[DFT-HSE06] Pr6RuBr10 (P-1), (010) surface, ending in Br over Br and Pr, from the bulk band edges (remark: 4f levels left out): surface electron affinity = 3.47 eV